According to TM, SrPd5Ge2 (space group Immm) has an electronic density of states near the Fermi level (within about 0.2 eV) of 0.427 states/eV per atom.